- TiWGe2Si2 (C2, no. 5): PBEsol+DMFT electronic heat capacity coefficient γ 4.830 mJ/(mol K²)
- TiCo2In (Fm-3m): PBEsol+DMFT electronic heat capacity coefficient γ 28.704 mJ/(mol K²)